Computed values

At the HSE06 level, CsRbAu<sub>2</sub>F<sub>8</sub> in Imm2 shows a unit cell volume of 467.8 Å³, a number of formula units Z of 2 and a volume per atom of 19.49 Å³.
At the PET-OMat-S (machine-learned potential) level, LiFeS<sub>2</sub> in C2/m (remark: not the ground state) shows a unit cell volume of 114.4 Å³ and a number of atoms in the cell of 8.
According to GGA-PBE, ordered Sn<sub>0.2</sub>Si<sub>0.8</sub> in Cm has a unit cell volume of 461.5 Å³ and a number of atoms in the cell of 20.
At the PET-OMAD-S (machine-learned potential) level, Zr<sub>8</sub>Mo<sub>4</sub>CN<sub>3</sub> in P-3m1 shows a unit cell volume (Z = 1) of 249.6 Å³ and a volume per atom of 15.60 Å³.